Calculated properties

r²SCAN+rVV10 predicts that ordered MgTe₀.₅S₀.₅ (No. 122) has an E_form of -1.31 eV atom⁻¹.